Simulation summary

Formula & Space group & Functional & Result \\
\hline
PbSbS$_{2}$Cl & No. 11 & r2SCAN+rVV10 & ΔH$_{f}$ -0.67 eV/atom \\
NaLi$_{3}$Rh$_{2}$O$_{6}$ & No. 12 & r2SCAN meta-GGA & unscreened plasma frequency 0.83 eV; square root of the mean-square Fermi velocity 0.97 ×10⁵ m/s; ρ$_{0λ}$ product 77.5 ×10⁻¹⁶ Ω m²; lowest free-carrier plasma energy 0.58 eV; largest principal value of ω$_{p}$ 0.99 eV; electrical resistivity times electron mean free path (ρ·λ) for transport along the best axis 60.0 ×10⁻¹⁶ Ω m² \\